Simulation summary

crystal; space group; theory; magnetic moment [μB/formula unit]
Y₄MnFe₃O₁₂; P2₁/c, monoclinic; r2SCAN; 4.0
BaPd₂SnAs; I4/mmm, tetragonal; r2SCAN; 0.00